We ran r2SCAN+rVV10 on SrBi2O4 (R-3m) and found that its absolute value of the nuclear quadrupole coupling constant of bismuth is 874 MHz and its highest Bi NQR frequency is 146 MHz. We ran r2SCAN meta-GGA on SrCaF4 (P4/mmm) and found that its electric field gradient V_zz at Sr is -2.55 ×10²¹ V/m², its asymmetry parameter of the electric field gradient at Sr is 0.00, its absolute value of the nuclear quadrupole coupling constant of strontium is 18.8 MHz, its highest Sr NQR frequency is 3.14 MHz, its electric field gradient V_zz at Ca is 0.73 ×10²¹ V/m² and its asymmetry parameter of the electric field gradient at Ca is 0.00. When Ag5Au2Sn (Pbam) is calculated with r2SCAN meta-GGA, the imaginary dielectric function ε_2 (interband only) at 0.5 eV is 129, the imaginary dielectric function ε_2 (interband only) at 0.75 eV is 63, the imaginary dielectric function ε_2 (interband only) at 1 eV is 35, the imaginary dielectric function ε_2 (interband only) at 1.25 eV is 23, the imaginary dielectric function ε_2 (interband only) at 1.5 eV is 17 and the imaginary dielectric function ε_2 (interband only) at 2 eV is 12. We ran PET-OMat-S (machine-learned potential) on Ti3Cr2C2N3 (I4mm) and found that its atomic volume is 9.5 A^3/atom. When p-type transport in ordered CdSe0.5S0.5 (I-42d) is calculated with r2SCAN with spin–orbit coupling, the peak thermoelectric power factor per relaxation time at 300 K is 11 ×10¹⁰ W/(m K² s), the peak thermoelectric power factor per relaxation time at 600 K is 35 ×10¹⁰ W/(m K² s) and the peak thermoelectric power factor per relaxation time at 900 K is 62 ×10¹⁰ W/(m K² s). We ran r2SCAN+rVV10 on C15H8O7S (P-1) and found that its S 3p orbital occupancy per atom is 1.1 and its occupied S 3p band center relative to the valence band maximum is -7.76 eV. We ran r2SCAN meta-GGA on a Ga-on-Pd substitution (Ga_Pd) (11-fold site) in Pd2Ge (P31m) (substituted fraction x = 1/18) and found that its density of states within about 0.4 eV of the Fermi energy is 0.210 states/eV per atom. We ran r2SCAN meta-GGA on Sm2ReC2 (Pnma) and found that its real part of the dielectric constant at a wavelength of 633 nm is 4.5 and its absorptive part ε_2 of the complex permittivity for 633 nm light is 14. When tetragonal double perovskite Sr2GaSbO6 is calculated with r2SCANh, the computed E_g^dir is 3.22 eV, the crystal density is 6.36 g/cm3 and the energy relative to competing phases is -17 meV atom⁻¹. In experiments on it, the density is 6.22 g/cm³ (tetragonal). When S vacancy in Bi3InS6 (R3m) (site 3a at 0 0 0.41, in the growth that favours it most) is calculated with r2SCAN+rVV10 with HSE06 band edges, the midgap formation energy is 0.45 eV. When Ra3RhO6 (C2/m) is calculated with r2SCAN meta-GGA, the density of states effective mass for electrons is 2.0 m_e, the conduction band effective density of states N_c at 300 K is 7.2e+19 cm^-3, the spacing of the two lowest conduction bands in the spin channel of the CBM is 0.18 eV, the hole eff. mass is 2.7 m_e, the hole DOS mass m_dh is 2.6 m_e and the valence band effective density of states N_v at 300 K is 1.1e+20 cm^-3. When Zr3PdSb7 (Pnma) is calculated with r2SCAN meta-GGA, the computed E_g (with SOC) is 0.00 eV. When BaSeO3 (barium selenite) (P2_1/c) is calculated with HSE06 hybrid DFT, the computed E_g^dir is 5.60 eV and the computed E_g (with SOC) is 5.60 eV. When Rb2WO3(TeO3) (P213) is calculated with r2SCAN, harmonic, the lowest zone-center optical phonon frequency from r2SCAN (imaginary modes shown as negative) is 54 cm⁻¹, the r2SCAN frequency of the highest-lying Γ phonon before the LO-TO correction is 922 cm⁻¹, the lowest cell-doubling phonon frequency (r2SCAN, negative if imaginary) is 42 cm⁻¹, the max. imag. phonon freq. (r2SCAN, listed as negative, 0 if none) is 0 cm⁻¹, the max. phonon freq. (r2SCAN) is 925 cm⁻¹ and the r2SCAN phonon frequency averaged over all modes is 302 cm⁻¹. When fcc Pt(111)/tetragonal NbAs(001) is calculated with r2SCAN+rVV10, the shortest distance across the interface is 2.58 Å. When monoclinic Ni3Sn4(100)/orthorhombic Ag3Sn(100) is calculated with r2SCAN+rVV10, the shortest distance across the interface is 2.48 Å.